* BAlN2 (space group R-3m): LDA unit cell volume (hexagonal axes) 79.25 Å³, number of atoms in the cell 12
* TbTe (space group P-6m2): PBE unit cell volume (2 atoms) 62.70 Å³
* LaBi₅O₉ (space group No. 8): r2SCAN+rVV10 unit cell volume (30 atoms) 508.5 Å³, volume per atom 16.95 Å³
* NaRa₃Ti₅Ta₃O₂₁ (space group No. 36): r2SCAN unit cell volume (132 atoms) 1725 Å³
* KSr2InBr6 (space group R3): r2SCAN+rVV10 unit cell volume (hexagonal axes, Z = 3) 1131 Å³
* HfSi₂C₃ (space group No. 25): r2SCAN unit cell volume 145.3 Å³, number of formula units Z 2
* Mo₆IrGe (space group No. 200): r2SCAN unit cell volume (Z = 1) 121.6 Å³
* cubic double perovskite Ba₂ScTaO₆: HSE06 unit cell volume 556.9 Å³, number of atoms in the cell 40